crystal	symmetry	method	remark	result
HfGe2NbO8	C222	PET-OMat-S (machine-learned potential)	-	volume of the conventional unit cell 305.6 Å³; number of atoms in the cell 24
ordered In0.25Ga0.75P0.75As0.25	R3m	PET-OMAD-S (machine-learned potential)	-	volume of the unit cell (hexagonal axes, 24 atoms) 529.5 Å³
Pd3Mo	I4/mmm	r2SCAN meta-GGA	-	volume of the unit cell 118.3 Å³; number of formula units Z 2; volume per atom 14.79 Å³
Ir2V3Nb2Zr	C2	PET-MAD-S 1.6 (machine-learned potential)	-	conventional cell volume (Z = 2) 253.2 Å³
Ta2CoO7	P-1	r2SCAN+U+rVV10	-	cell volume 665.4 Å³; number of formula units Z 6
GaInCu2Te4	I-42m	PBEsol+D3(BJ)	-	conventional cell volume 433.5 Å³; number of formula units Z 2; volume per atom 27.10 Å³
LiCl3	Pnma	r2SCAN meta-GGA	-	cell volume V (Z = 4) 413.0 Å³; volume per atom 25.81 Å³
AlK2H4F	P4/mmm	r2SCAN meta-GGA	-	cell volume 127.3 Å³; number of atoms in the cell 8
InGe2SbTe5	P3m1	r2SCAN+rVV10	-	unit cell volume (9 atoms) 267.9 Å³
FeCoBa3O7	P1	r2SCAN meta-GGA	-	conventional cell volume (12 atoms) 203.8 Å³
germanium	-	r2SCAN meta-GGA	-	unit cell volume (8 atoms) 183.3 Å³
SnSc2Te4	C2/m	r2SCAN+rVV10	-	volume of the conventional unit cell 445.1 Å³; number of formula units Z 2; volume per atom 31.79 Å³
LuLaP2	P4/mmm	PET-OMat-S (machine-learned potential)	-	conventional cell volume 98.27 Å³; number of formula units Z 1
Sr2Au3Hg	P-6m2	r2SCAN meta-GGA	-	conventional cell volume (Z = 1) 158.0 Å³
Ni2CaSi2	I4/mmm	GGA-PBE	-	cell volume V 154.7 Å³; number of atoms in the cell 10
LiNiBi2	P-3m1	r2SCAN meta-GGA	-	unit cell volume (4 atoms) 87.16 Å³
Cu3Rh2Mo3	R32	HSE06 hybrid DFT	-	volume of the conventional unit cell (hexagonal axes) 331.3 Å³; number of atoms in the cell 24
Co7Ti	Fm-3m	GGA-PBEsol	-	unit cell volume (32 atoms) 344.7 Å³; volume per atom 10.77 Å³
Pd3Te2Se6	R-3	r2SCAN meta-GGA	-	unit cell volume (hexagonal axes, Z = 3) 773.5 Å³
SnPS3	R-3	rev-vdW-DF2	-	volume of the unit cell (hexagonal axes, 30 atoms) 720.3 Å³
Pd4Te	P-421c	GGA-PBEsol	-	unit cell volume 166.6 Å³; number of atoms in the cell 10
theta-aluminum(III) oxide	-	GGA-PBEsol	-	unit-cell volume (20 atoms) 188.6 Å³
chromic fluoride	R-3c	HSE06+D3	D3 may have made this false	conventional cell volume (hexagonal axes) 284.9 Å³; number of formula units Z 6
ZnIr2Ni	I4/mmm	r2SCAN meta-GGA	-	cell volume 105.5 Å³; number of atoms in the cell 8; volume per atom 13.19 Å³